Calculated properties

ZrCoRhAl (No. 216); DFT-r2SCAN; mean atomic volume: 14.9 Å3/atom
OsAl<sub>2</sub> (No. 62); revTPSS; N(E) within ~0.4 eV of E<sub>F</sub>: 0.359 states/eV per atom
LaMg<sub>4</sub>Cu (No. 51); DFT-r2SCAN; L*: 86; CIELAB red-green coordinate a*: -1; color parameter b*: 2; CIE 1976 a,b chroma: 3
Pm-3m SrTiO3(100) on R3m BaTiO3(11-20), fit 2; r2SCAN+rVV10 with HSE06 band edges; hole barrier from the film into the substrate: 0.110 eV; electron barrier from the substrate into the film: -0.221 eV [observed: the interface of SrTiO3 with BaTiO3: valence band offset 0 eV (in size)]
RbTlZrBr<sub>6</sub> (No. 163); r2SCAN+rVV10; E above hull: 72 meV/atom; atomization energy per atom: 3.55 eV atom⁻¹; crystal density: 4.19 g/cm³; heat of formation with spin-orbit effects included: -1.518 eV atom⁻¹
Y4Pt2Zn5 (P2/m); DFT-r2SCAN; spectral reflectance R(λ) at 450 nm: 51 %; spectral reflectance R(λ) at 550 nm: 53 %; spectral reflectance R(λ) at 633 nm: 62 %; spectral reflectance R(λ) at 650 nm: 63 %
Nb<sub>3</sub>VRu<sub>4</sub> (No. 123); DFT-r2SCAN; maximum ρλ over the transport axes: 17.4 ×10⁻¹⁶ Ω m²
Li<sub>3</sub>AgI<sub>4</sub> (No. 7); DFT (LDA) (remark: doubtful: it includes the strain energy of another functional's geometry); ΔE relative to the I-42m configuration: -0.156 meV/atom
NiPt (No. 59); DFT-r2SCAN; Drude plasma energy ħΩ_p: 6.55 eV; rms band velocity at the Fermi level: 4.44 ×10⁵ m/s; ρ<sub>0</sub> × λ: 6.39 ×10⁻¹⁶ Ω m²; lowest Drude plasma frequency: 6.26 eV; largest intraband plasma frequency: 6.91 eV; product of resistivity and electron mean free path along the most favourable axis: 6.06 ×10⁻¹⁶ Ω m²
KZr<sub>2</sub>Se<sub>6</sub> (No. 71); r2SCAN+rVV10; magnitude of the Zr quadrupole coupling constant: 3.20 MHz; highest nuclear quadrupole resonance frequency of zirconium: 0.941 MHz
BaBi<sub>2</sub>F<sub>8</sub> (No. 12); DFT-r2SCAN; electron effective mass m<sub>n</sub>* (density of states): 1.4 mₑ; 300 K effective density of conduction-band states N<sub>C</sub>: 4.2e+19 cm^-3; energy distance from the lowest conduction band to the next: 1.00 eV; hole effective mass: 1.8 mₑ; density of states effective mass of holes: 2.8 mₑ; 300 K effective density of valence-band states N<sub>V</sub>: 1.2e+20 cm^-3
antiperovskite Lu<sub>3</sub>AlC (No. 221); DFT-r2SCAN; bulk elastic modulus: 95 GPa